DFT results

rhombohedral double perovskite Ba2BiTaO6 was studied in SevenNet-l3i5 (machine-learned potential), where its unit cell volume (hexagonal axes) equals 487.2 Å³ and its number of formula units Z equals 3.
Within DFT-HSE06, monoclinic In3Al2GaN6 (C2/m) is found to have a volume of the unit cell (24 atoms) of 252.5 Å³.